compound, symmetry, method, remark, result
ZnAlNO, Pmc21, DFT (r2SCAN), -, unit cell volume (8 atoms) 88.37 Å³; volume per atom 11.05 Å³
MnP-type PtGe, Pnma, DFT (PBEsol), -, unit cell volume 129.4 Å³; number of atoms in the cell 8
RbCaBrI2, P21/m, hybrid DFT (HSE06), -, unit cell volume 438.4 Å³; number of formula units Z 2; volume per atom 43.84 Å³
Tl2ZrTeO6, R3, DFT (r2SCAN), -, unit cell volume (hexagonal axes) 552.3 Å³; number of atoms in the cell 30; volume per atom 18.41 Å³
B4Al4P6SbAs, Imm2, PET-OMAD-S+D3(BJ) (machine-learned potential), -, unit cell volume 521.2 Å³; number of atoms in the cell 32; volume per atom 16.29 Å³
La2MoFeSn2, P-4m2, DFT (PBE), -, unit cell volume 153.7 Å³; number of atoms in the cell 6
Co8H, Cmmm, DFT (r2SCAN), -, unit cell volume (18 atoms) 178.0 Å³
TaAl2, Cmmm, DFT (r2SCAN), -, unit cell volume (12 atoms) 191.0 Å³; volume per atom 15.92 Å³
CaRh6SiP3, P-6m2, DFT (r2SCAN), -, unit cell volume 155.5 Å³; number of atoms in the cell 11
GdNiGa4, Cmcm, DFT (r2SCAN), -, unit cell volume 407.3 Å³; number of formula units Z 4
CoIrSi2, Pmn21, MACE-MPA-0 (machine-learned potential), doubtful: it relaxed to a cell whose proportions differ from the given one's by over 8%, unit cell volume (Z = 2) 105.9 Å³; volume per atom 13.24 Å³
wurtzite-derived Zn2PN3, -, optB88-vdW, -, unit cell volume (Z = 4) 256.3 Å³
PdNiF6, R-3, DFT (r2SCAN), -, "unit cell volume (hexagonal axes, Z = 3) 279.3 Å³"
BaCaYSbO6, F-43m, DFT (PBE), -, unit cell volume 591.0 Å³; number of formula units Z 4; volume per atom 14.78 Å³
RhPdZn2, P4/mmm, DFT (r2SCAN), -, unit cell volume 54.16 Å³; number of formula units Z 1
ZnSnO2, I4mm, DFT (PBEsol), -, unit cell volume (8 atoms) 127.1 Å³
TiPdIn, Cmcm, DFT (r2SCAN), -, unit cell volume (12 atoms) 208.2 Å³
MgCdO2, R-3m, vdW-DF2, -, unit cell volume (hexagonal axes) 145.6 Å³; number of formula units Z 3
AgSbSe3, Pnma, r²SCAN+rVV10, -, unit cell volume (Z = 4) 512.6 Å³
wurtzite AlAs, P63mc, SCAN, -, unit cell volume (4 atoms) 91.19 Å³
In2AlN3, P-3m1, PET-OMat-S (machine-learned potential), -, unit cell volume (6 atoms) 68.95 Å³
SnGe, I-4m2, DFT (PBE), -, unit cell volume 120.0 Å³; number of formula units Z 2; volume per atom 29.99 Å³
Ti6PtSb, Pm-3, DFT (PBEsol), -, unit cell volume 129.6 Å³; number of atoms in the cell 8
WGeSi, I4mm, DFT (PBE), -, unit cell volume 87.34 Å³; number of formula units Z 2
Zn2SSe, R3m, PBE+D3(BJ), -, "unit cell volume (hexagonal axes, 12 atoms) 254.1 Å³"
TiWN, P31m, DFT (PBE), -, unit cell volume 110.0 Å³; number of atoms in the cell 9; volume per atom 12.22 Å³
ScVAs2, R-3m, DFT (PBEsol), -, unit cell volume (hexagonal axes) 212.6 Å³; number of formula units Z 3
Ru2CuAl3, P4/mmm, DFT (PBEsol), -, unit cell volume (6 atoms) 78.71 Å³
RbCu2I3, Cmcm, DFT (r2SCAN), -, unit cell volume 833.8 Å³; number of atoms in the cell 24
henmilite (Ca2Cu[B(OH)4]2(OH)4), -, r²SCAN+rVV10, -, unit cell volume (29 atoms) 236.9 Å³
Sc3AsS, Pnma, DFT (PBEsol), -, unit cell volume 369.2 Å³; number of formula units Z 4; volume per atom 18.46 Å³
Hf2TiC3, P-3m1, vdW-DF2, -, unit cell volume (6 atoms) 74.75 Å³